DFT results

Within PET-OMat-S (machine-learned potential), Ni5Pt6Co [Cmmm, orthorhombic] is found to have a unit cell volume (Z = 2) of 320.2 Å³ and a volume per atom of 13.34 Å³.

NiK2As2 [Cmcm, orthorhombic] was studied in DFT-PBEsol, where its unit cell volume equals 514.8 Å³, its number of formula units Z equals 4 and its volume per atom equals 25.74 Å³.